Computed values

compound, symmetry, system, method, remark, result
Y2Mg3Ni2, C2/m, -, DFT (r2SCAN), -, plasma frequency 3.91 eV; rms Fermi velocity 4.45 ×10⁵ m/s; resistivity times mean free path 15.3 ×10⁻¹⁶ Ω m²; lowest plasma frequency 3.33 eV; highest plasma frequency 4.30 eV; resistivity times mean free path along best axis 13.0 ×10⁻¹⁶ Ω m²
PbGaTi₄, P6̄m2, -, DFT (LDA), -, density of states within about 0.2 eV of the Fermi level 1.090 states/eV per atom
PtCs₂C₂, P3̄m1, -, HSE06 + SOC, -, "undoped conductivity over relaxation time (a, 900 K) 0.00024 ×10¹⁸ per Ω m s; undoped conductivity over relaxation time (c, 900 K) 0.0042 ×10¹⁸ per Ω m s"
Mg2ZnS3, Cc, "(010) surface, ending in MgZnS2 over Mg2S2, from the bulk band edges", DFT (r2SCAN), -, surface electron affinity 3.1 eV
Ba2SrAu6, P6/mmm, -, DFT (r2SCAN), -, shear modulus 17.7 GPa; Young's modulus 47.7 GPa; Poisson ratio 0.35; density 10.4 g/cm³; hydrostatic bulk modulus 46.6 GPa; universal anisotropy index 0.68
PdIr₂Rh₄, R3̄m, -, DFT (r2SCAN), -, field gradient Vzz (Pd) 2.81 ×10²¹ V/m²; field gradient's asymmetry (Pd) 0.00; quadrupole coupling size (Pd) 44.9 MHz; highest NQR line (Pd) 13.5 MHz
Ge₃As₂Te₆, R3̄m, -, r2SCAN+rVV10 shifted to the HSE06 gap, -, refractive index at 589 nm (across c) 4.44; refractive index at 589 nm (along c) 4.49
SrZr(PO4)2, P-1, Nb on Zr's site, DD-RSH-CAM, -, transition level above valence band (+1/0) 4.22 eV; transition level below conduction band (+1/0) 4.20 eV; transition level above valence band (0/-1) 5.80 eV; transition level below conduction band (0/-1) 2.62 eV
AlSiS, R3̄m, for T = 300 K, r2SCAN+rVV10, -, lattice thermal conductivity 29 W/(m K); isotopically pure lattice thermal conductivity 30 W/(m K); lattice thermal conductivity in 100 nm grains 15 W/(m K); lattice thermal diffusivity 18 mm²/s; isochoric heat capacity 1.60 MJ/(m³ K); heat capacity weighted anharmonic linewidth percent of frequency 0.52
La3AlO6, Cmc21, -, DD-r2SCANH with spin-orbit coupling, -, calculated band gap 6.9 eV
Sn₂Au₂MgLu, P4̄m2, (112)-oriented surface, DFT (r2SCAN), -, work function 4.2 eV
AlZnSbTe, R3m, Zn vacancy, r2SCAN+rVV10 with HSE06 band edges, further charges may be stable, unpaired electrons (charge -1) 1; unpaired electrons (charge -2) 0.00
"glassy Ga–Sn–In–Zn–O (11.4 at.% Ga, 11 at.% Sn, 8.7 at.% In, 8.3 at.% Zn and 60.6 at.% O)", -, -, r2SCAN+rVV10, a learned potential made the glass, Cahill-Pohl minimum thermal conductivity at 300 K 0.96 W/(m K); Cahill-Pohl minimum thermal conductivity at high temperature 1.1 W/(m K); longitudinal speed of sound 5.22 km/s; transverse speed of sound 2.65 km/s
Pt₄Hf, I4/m, using the VPt₄ cell parameters, LAK, -, calculated band gap 0.0 eV
PtGeSe, Pca2₁, "H in an interstitial position, under the most favorable growth conditions for the defect", r2SCAN with HSE06 band edges, -, formation energy with Fermi level at valence band top (charge +1) 1.07 eV; formation energy with Fermi level at valence band top (charge 0) 1.92 eV
Mg₅Rb₂As₄, Cmcm, "vanadium incorporated on the Mg sublattice, 8f (0, 0.36, 0.61), growth conditions giving the lowest defect formation energy", r2SCAN+rVV10 with HSE06 band edges, -, formation energy with Fermi level at valence band top (charge +3) 0.42 eV; formation energy with Fermi level at valence band top (charge +2) 0.10 eV; formation energy with Fermi level at valence band top (charge +1) 0.41 eV; formation energy with Fermi level at valence band top (charge 0) 1.17 eV; formation energy with Fermi level at valence band top (charge -1) 3.15 eV; formation energy with Fermi level at valence band top (charge -2) 5.92 eV
Li₈GeO₆, P6₃cm, -, DFT (r2SCAN), -, nearest neighbours (Ge–O) 1.75 Å; nearest neighbours (Li–O) 1.92 Å
MgGaAlTe4, I-4, at 300 K, r2SCAN+rVV10, -, median free path (heat carriers) 84 nm; median speed (heat carriers) 1.8 km/s; median lifetime (heat carriers) 42 ps
CrMo₃, Pm3̄n, -, rMS-RPBEl, -, density of states within about 0.2 eV of the Fermi level 0.582 states/eV per atom
CaAlGa3O7, P1, +1% uniaxial strain along [010], CHGNet 0.3.0 (machine-learned potential), -, lowest optical phonon at the zone centre (negative if imaginary) 78.68 cm⁻¹
Pd₅CoFe₆, Immm, -, r2SCAN + SOC, -, spin magnetisation 1.61 T
Pt2CoAl, I4/mmm, -, DFT (r2SCAN), -, states at the Fermi level per eV per atom of its element (Pt 5d) 0.14; states at the Fermi level per eV per atom of its element (Co 3d) 0.35; states at the Fermi level per eV per atom of its element (Al 3p) 0.17
Na₂Os₄O₁₉Se₄, P1̄, -, DFT (r2SCAN), -, nearest neighbours (Se–O) 1.65 Å; nearest neighbours (Os–O) 1.85 Å; nearest neighbours (Na–O) 2.34 Å
tetragonal CsAuBr3 perovskite, I4/mmm, holes, HSE06 + SOC, -, highest power factor over relaxation time (300 K) 14 ×10¹⁰ W/(m K² s); highest power factor over relaxation time (600 K) 37 ×10¹⁰ W/(m K² s); highest power factor over relaxation time (900 K) 61 ×10¹⁰ W/(m K² s)
Sr8AuSn7O24, P-1, -, r2SCANh, -, net magnetic moment 0.0 μB/atom
Pb₃CaSe₄, Cmmm, -, hybrid DFT (HSE06), -, calculated band gap 1.0 eV
Ga₂CoSc, Cmcm, -, DFT (r2SCAN), -, absorption of a small sphere in water (400 to 700 nm) 16 μm²/μm³; absorption of a small sphere in water (700 to 1350 nm) 6.3 μm²/μm³
Ti₅Te, Cmmm, -, SG4, -, volume 17 Å³/atom
KNa2CaH5, Immm, -, TASK, -, mean electron effective mass 0.78 m_e
Hf2AsPS2, Imm2, -, DFT (r2SCAN), -, reflectance (450 nm) 42 %; reflectance (550 nm) 40 %; reflectance (633 nm) 35 %; reflectance (650 nm) 34 %
β-Si₃N₄, -, C-Ge pair (C_Si–Ge_Si), DFT (r2SCAN), -, metastable transition level above valence band (-2/-3) 4.73 eV
C₁₀H₁₁ClN₂O₂S, P1̄, -, r2SCAN+rVV10, -, calculated least direct gap 3.15 eV